tetragonal lanthanum magnesium rhodium arsenide La2MgRh3As4 (P-4m2, #115) was studied in DFT-r2SCAN, where its colour CIELAB (L*) equals 68, its colour CIELAB (a*) equals 1, its colour CIELAB (b*) equals -3 and its colour CIELAB (C*) equals 3. Within DFT-r2SCAN, monoclinic Rh5Zn intermetallic (C2/m, #12) is found to have a colour CIELAB (L*) of 89, a colour CIELAB (a*) of 1, a colour CIELAB (b*) of 5 and a colour CIELAB (C*) of 5. hexagonal lanthanum copper phosphide La2Cu6P3 (P-62m, #189) was studied in DFT-r2SCAN, where its colour CIELAB (L*) equals 72, its colour CIELAB (a*) equals 1, its colour CIELAB (b*) equals -1 and its colour CIELAB (C*) equals 1. Y2ScS3 (P-3m1) was studied in DFT-r2SCAN, where its colour CIELAB (L*) equals 89, its colour CIELAB (a*) equals -4, its colour CIELAB (b*) equals 36 and its colour CIELAB (C*) equals 36. Within r²SCAN+rVV10, monoclinic La4Sb2AsSe (P2/m, #10) is found to have a colour CIELAB (L*) of 64, a colour CIELAB (a*) of 0.00, a colour CIELAB (b*) of -3 and a colour CIELAB (C*) of 3. Within DFT-r2SCAN, Sc4RuIr (P4/mmm) is found to have a colour CIELAB (L*) of 73, a colour CIELAB (a*) of 5, a colour CIELAB (b*) of 8 and a colour CIELAB (C*) of 9. Within DFT-r2SCAN, cubic Laves phase Fe2Y is found to have a colour CIELAB (L*) of 81, a colour CIELAB (a*) of -1, a colour CIELAB (b*) of 9 and a colour CIELAB (C*) of 9. Within DFT-r2SCAN, orthorhombic CaMg4 intermetallic (Immm, #71) is found to have a colour CIELAB (L*) of 92, a colour CIELAB (a*) of -1, a colour CIELAB (b*) of 1 and a colour CIELAB (C*) of 1.